Calculations on PdIn6Ga2O8 (space group Fm-3m) with r2SCAN yield a strongest infrared line wavenumber of 356 cm-1, a maximum IR mode intensity of 10863 km/mol, a summed IR intensity ΣI_IR of 13223 km/mol and a highest LO frequency of the IR-active modes of 571 cm-1.
Calculations on Ge(BF4)2 (space group C2) with r²SCAN+rVV10 and r²SCAN yield a strongest infrared line wavenumber of 1216 cm-1, a maximum IR mode intensity of 930 km/mol, a summed IR intensity ΣI_IR of 5725 km/mol and a highest LO frequency of the IR-active modes of 1306 cm-1.
Calculations on Ta2O5 (space group Pmmn) with r2SCAN yield a strongest infrared line wavenumber of 595 cm-1, a maximum IR mode intensity of 3619 km/mol, a summed IR intensity ΣI_IR of 14907 km/mol and a highest LO frequency of the IR-active modes of 1007 cm-1.
With r²SCAN+U and HSE06, we obtain for AgMo3O6(PO4)2 (space group P21/m) a strongest infrared line wavenumber of 1012 cm-1, a maximum IR mode intensity of 3129 km/mol, a summed IR intensity ΣI_IR of 21842 km/mol and a highest LO frequency of the IR-active modes of 1215 cm-1.
With r²SCAN+U+rVV10 and HSE06, we obtain for molysite (FeCl3) (space group R-3) a strongest infrared line wavenumber of 246 cm-1, a maximum IR mode intensity of 448 km/mol, a summed IR intensity ΣI_IR of 966 km/mol and a highest LO frequency of the IR-active modes of 346 cm-1.
Calculations on LiNdTi2O6 (space group Pmc21) with r2SCAN yield a strongest infrared line wavenumber of 263 cm-1, a maximum IR mode intensity of 2021 km/mol, a summed IR intensity ΣI_IR of 15607 km/mol and a highest LO frequency of the IR-active modes of 872 cm-1.
Calculations on Zn3TeSe2 (space group Cc) with r²SCAN+rVV10 and r²SCAN yield a strongest infrared line wavenumber of 207 cm-1, a maximum IR mode intensity of 187 km/mol, a summed IR intensity ΣI_IR of 984 km/mol and a highest LO frequency of the IR-active modes of 242 cm-1.
With r2SCAN, we obtain for Lu(CH3ON)2(HCO2)3 (space group C2) a strongest infrared line wavenumber of 1708 cm-1, a maximum IR mode intensity of 1697 km/mol, a summed IR intensity ΣI_IR of 13887 km/mol and a highest LO frequency of the IR-active modes of 3555 cm-1.
Calculations on BrCl (space group Cmcm) with r²SCAN+rVV10 and r²SCAN yield a strongest infrared line wavenumber of 29 cm-1, a maximum IR mode intensity of 424 km/mol, a summed IR intensity ΣI_IR of 707 km/mol and a highest LO frequency of the IR-active modes of 281 cm-1.
Calculations on Na5Nd4Si4O16F (space group I-4) with r2SCAN yield a strongest infrared line wavenumber of 927 cm-1, a maximum IR mode intensity of 4183 km/mol, a summed IR intensity ΣI_IR of 18011 km/mol and a highest LO frequency of the IR-active modes of 1031 cm-1.
Calculations on Mn2FeWO6 (space group P1) with r²SCAN+U and HSE06 yield a strongest infrared line wavenumber of 357 cm-1, a maximum IR mode intensity of 1474 km/mol, a summed IR intensity ΣI_IR of 10586 km/mol and a highest LO frequency of the IR-active modes of 793 cm-1.
With r2SCAN, we obtain for SrHgAs2O7 (space group P-1) a strongest infrared line wavenumber of 806 cm-1, a maximum IR mode intensity of 789 km/mol, a summed IR intensity ΣI_IR of 5864 km/mol and a highest LO frequency of the IR-active modes of 939 cm-1.
Calculations on Ca3SbBO3 (space group P63/mmc) with r2SCAN yield a strongest infrared line wavenumber of 1273 cm-1, a maximum IR mode intensity of 2975 km/mol, a summed IR intensity ΣI_IR of 5984 km/mol and a highest LO frequency of the IR-active modes of 1313 cm-1.
Calculations on AgTaO(SeO3)2 (space group Cmcm) with r²SCAN+rVV10 and r²SCAN yield a strongest infrared line wavenumber of 483 cm-1, a maximum IR mode intensity of 3637 km/mol, a summed IR intensity ΣI_IR of 12516 km/mol and a highest LO frequency of the IR-active modes of 883 cm-1.
Calculations on hexagonal CdTe with r²SCAN+rVV10 and r²SCAN yield a strongest infrared line wavenumber of 141 cm-1, a maximum IR mode intensity of 149 km/mol, a summed IR intensity ΣI_IR of 232 km/mol and a highest LO frequency of the IR-active modes of 167 cm-1. In the lab, CdTe (phase not stated) shows a zone-centre LO phonon of 171 cm⁻¹ (single crystal, 80 K, polished on pitch, infrared reflectivity).
Calculations on La7Mo7O30 (space group R-3) with PBEsol+U yield a strongest infrared line wavenumber of 590 cm-1, a maximum IR mode intensity of 7355 km/mol, a summed IR intensity ΣI_IR of 56942 km/mol and a highest LO frequency of the IR-active modes of 854 cm-1.